Simulation summary

Q: What does r²SCAN+rVV10 give for hexagonal MnNiAl (P6_3/mmc)?
A: The total magnetic moment is 3.83 μB per formula unit.

Task: estimate the r2SCAN result for monoclinic Mn2Ni3Si3 (P2_1/m).
Answer: total magnetic moment 6.04 μB per formula unit

Task: estimate the r2SCAN result for tetragonal EuZnBiSb (I4/mmm).
Answer: total magnetic moment 0.00 μB per formula unit

Q: What does HSE06 give for trigonal MgZnSb (P-3m1)?
A: The total magnetic moment is 0.00 μB per formula unit.

Task: estimate the r²SCAN+rVV10 result for triclinic Ce2CuBr8 (P1).
Answer: total magnetic moment 0.90 μB per formula unit

Task: estimate the PBEsol result for tetragonal Ti4NbCu3 (P4/mmm) (remark: doubtful; another spin order may be lower).
Answer: total magnetic moment 1.94 μB per formula unit

Q: What does r2SCAN give for monoclinic BaZn2(PO4)2 (P2_1/c)?
A: The total magnetic moment is 0.00 μB per formula unit.

Q: What does PBE give for tetragonal MnFe2Pt3 (P4/mmm) (remark: doubtful; another spin order may be lower)?
A: The total magnetic moment is 10.85 μB per formula unit.

Task: estimate the r²SCAN+rVV10 result for orthorhombic RbCe2CuS4 (Cmcm).
Answer: total magnetic moment 0.00 μB per formula unit

Q: What does HSE06 give for tetragonal Sr2RuMnO6 (I4/m) (remark: not the ground state)?
A: The total magnetic moment is 6.23 μB per formula unit.

Task: estimate the r2SCAN result for orthorhombic MoBeP (Pnma).
Answer: total magnetic moment 0.00 μB per formula unit

Q: What does LDA give for cubic DyPd2Pb (Fm-3m) (remark: other calculations of this phase find no net moment)?
A: The total magnetic moment is 5.27 μB per formula unit.

Q: What does mBEEF give for Pr2Hf2O5S2 (I4/mmm) (remark: another spin order may be lower)?
A: The total magnetic moment is 4.00 μB per formula unit.

Task: estimate the r2SCAN result for monoclinic FeCu4Se3S (Cm) (remark: another spin order may be lower).
Answer: total magnetic moment 4.00 μB per formula unit

Task: estimate the r²SCAN+rVV10 result for LiHoS2 (R-3m) (remark: 4f moments left out).
Answer: total magnetic moment 0.00 μB per formula unit

Q: What does r²SCAN+U give for monoclinic Y2MoO6?
A: The total magnetic moment is 0.00 μB per formula unit.

Q: What does r2SCAN give for rhombohedral NaLi2MnH6 (R3)?
A: The total magnetic moment is 2.0 μB per formula unit.

Q: What does PBE give for MnNiS2 (Fd-3m) (remark: doubtful; another spin order may be lower)?
A: The total magnetic moment is 3.02 μB per formula unit.

Q: What does r2SCAN give for tetragonal YCo2SiP (I4mm)?
A: The total magnetic moment is 1.29 μB per formula unit.

Task: estimate the r²SCAN+U result for MnVSbO6 (Pbcn) (remark: the magnetic order is undecided).
Answer: total magnetic moment 5.00 μB per formula unit

Task: estimate the r²SCAN+rVV10 result for RbNaPuS3 (P21/m).
Answer: total magnetic moment 4.00 μB per formula unit

Task: estimate the r2SCAN result for K2CaMgP2 (Ibam).
Answer: total magnetic moment 0.00 μB per formula unit

Q: What does PBE give for cubic Co3Al3Si4 (Im-3m)?
A: The total magnetic moment is 0.00 μB per formula unit.

Task: estimate the r2SCAN result for tetragonal Ba3Cu2Fe2O5Se2 (I4/mmm).
Answer: total magnetic moment 0.00 μB per formula unit

Task: estimate the PBE result for RbClO3 (I-43m).
Answer: total magnetic moment 0.00 μB per formula unit

Task: estimate the WC result for hexagonal RuCo2Ni (P-6m2) (remark: another spin order may be lower).
Answer: total magnetic moment 3.44 μB per formula unit

Task: estimate the r2SCAN result for triclinic Na6PtV2F18 (P1) (remark: another spin order may be lower).
Answer: total magnetic moment 2.00 μB per formula unit

Task: estimate the r2SCAN result for monoclinic Sn3Se2Br2 (P2_1/m).
Answer: total magnetic moment 0.00 μB per formula unit

Task: estimate the r2SCAN result for rhombohedral TaHS (R-3m).
Answer: total magnetic moment 0.00 μB per formula unit

Q: What does r2SCAN give for rhombohedral CuTaCl6 (R-3)?
A: The total magnetic moment is 0.00 μB per formula unit.

Q: What does r²SCAN+U+rVV10 give for NiMnBr4 (P21212)?
A: The total magnetic moment is 0.00 μB per formula unit.

Task: estimate the r2SCAN result for NpCoC2 (Amm2) (remark: the magnetic order is undecided).
Answer: total magnetic moment 0.00 μB per formula unit